Simulation summary

trigonal Au12La2Si7 (P-3)
functional: r²SCAN
formation enthalpy: -0.29 eV per atom

monoclinic ScCeK2Se4 (P2/m)
functional: r2SCAN+rVV10
formation enthalpy: -1.93 eV per atom

rhombohedral SnZnSb2 (R3m)
functional: GGA-PBEsol
formation enthalpy: 0.00 eV per atom

SrNpO3 (Imma)
functional: r²SCAN
formation enthalpy: -3.41 eV per atom

W3ReO12 (I4mm)
functional: WC
formation enthalpy: -2.07 eV per atom

NbNiPt6 (Fmmm)
functional: r²SCAN
formation enthalpy: -0.37 eV per atom

monoclinic NiTa2Ge (P21/m)
functional: r²SCAN
formation enthalpy: -0.35 eV per atom

triclinic B5P2AsSb2 (P1), P1 configuration, 56% heteroatomic pairs
functional: DFT-LDA
remark: doubtful: it includes the strain energy of another functional's geometry
formation enthalpy: 0.01 eV per atom